r2SCAN+rVV10 predicts that NaZnBi (P4/nmm) has a volume of the conventional unit cell (Z = 2) of 151.7 Å³ and a volume per atom of 25.28 Å³.

MACE-MPA-0 (machine-learned potential) gives intermetallic CeNiMg3Al (Cmcm) a cell volume V of 510.2 Å³ and a number of atoms in the cell of 24.

PET-OMat-S (machine-learned potential) predicts that Ba2GaAl (R3m) has a unit cell volume (hexagonal axes) of 491.8 Å³ and a number of formula units Z of 3.

r2SCAN+rVV10 gives 2H-TaLiS2 a unit cell volume (8 atoms) of 124.4 Å³.

PW91 predicts that B2 MgAg (Pm-3m) has a volume of the conventional unit cell of 36.93 Å³, a number of atoms in the cell of 2 and a volume per atom of 18.47 Å³.

PBEsol gives ordered Hf0.5Ti0.5O2 (P21212) a conventional cell volume (12 atoms) of 134.5 Å³.

rev-vdW-DF2 predicts that In4Zn2Se7S (Pm) has a cell volume of 366.9 Å³ and a number of formula units Z of 1.

optB86b-vdW predicts that tantalum niobium telluride (TaNb2Te6) (C2/m) has a cell volume V (18 atoms) of 471.6 Å³ and a volume per atom of 26.20 Å³.

PBE gives platinum cobalt germanide (Pt4Co2Ge3) (Amm2) a conventional cell volume of 262.8 Å³ and a number of atoms in the cell of 18.

r²SCAN predicts that praseodymium platinum boride (PrPt4B) (P6/mmm) has a cell volume of 199.0 Å³ and a number of atoms in the cell of 12.

PBEsol predicts that Pb2HfTiO6 (R3m) has a volume of the conventional unit cell (hexagonal axes) of 395.3 Å³ and a number of formula units Z of 3.

LDA gives zinc-blende CdSe (F-43m) a unit cell volume of 217.8 Å³ and a number of formula units Z of 4.